{"compound": "KSiB3", "space_group": "R-3m, No. 166", "method": "HSE06", "Heyd–Scuseria–Ernzerhof (HSE06) bulk modulus B [GPa]": 103, "shear modulus (HSE06) [GPa]": 89, "Young's modulus E from the HSE06 hybrid functional [GPa]": 207}
{"compound": "RbRuS2", "space_group": "C2/c, No. 15", "method": "HSE06", "Heyd–Scuseria–Ernzerhof (HSE06) bulk modulus B [GPa]": 23, "shear modulus (HSE06) [GPa]": 12, "Young's modulus E from the HSE06 hybrid functional [GPa]": 30}
{"compound": "In2GeTe", "space_group": "I-42d, No. 122", "method": "HSE06", "Heyd–Scuseria–Ernzerhof (HSE06) bulk modulus B [GPa]": 42.8, "shear modulus (HSE06) [GPa]": 22, "Young's modulus E from the HSE06 hybrid functional [GPa]": 55}
{"compound": "ZrSbSe", "space_group": "Immm, No. 71", "method": "HSE06+D3", "Heyd–Scuseria–Ernzerhof (HSE06) bulk modulus B [GPa]": 99, "shear modulus (HSE06) [GPa]": 63, "Young's modulus E from the HSE06 hybrid functional [GPa]": 156, "bulk-to-shear modulus ratio": 1.56, "lowest shear modulus over all planes and directions [GPa]": 39.7}